SrRuIrSi2 in I-4m2; r2SCAN; resistivity from phonons at 300 K (in the basal plane): 27.04 μΩ cm; resistivity from phonons at 300 K (along c): 15.44 μΩ cm; electron-phonon coupling constant λ: 0.303; electrons' mean free path at 300 K: 8.182 nm
TaInS2 in P-6m2, +1.2% uniaxial strain along [0001]; PBEsol; resistivity from phonons at 300 K (in the basal plane): 34.25 μΩ cm; resistivity from phonons at 300 K (along c): 42.42 μΩ cm; electron-phonon coupling constant λ: 0.445; electrons' mean free path at 300 K: 7.276 nm
Zr2Cu2GeSiP2 in P-4m2; r2SCAN; resistivity from phonons at 300 K (in the basal plane): 12.59 μΩ cm; resistivity from phonons at 300 K (along c): 37.28 μΩ cm; electron-phonon coupling constant λ: 0.144; electrons' mean free path at 300 K: 22.64 nm
Hf3Ta2NbC6 in P-3m1, same cell size and shape as Ti3Ta2NbC6; r2SCAN; resistivity from phonons at 300 K (in the basal plane): 13.06 μΩ cm; resistivity from phonons at 300 K (along c): 11.93 μΩ cm; electron-phonon coupling constant λ: 0.477; electrons' mean free path at 300 K: 8.520 nm
La2Pt in I4/mcm, on the lattice of La2Ni; r2SCAN; resistivity from phonons at 300 K (in the basal plane): 128.8 μΩ cm; resistivity from phonons at 300 K (along c): 61.63 μΩ cm; electron-phonon coupling constant λ: 1.120; electrons' mean free path at 300 K: 1.956 nm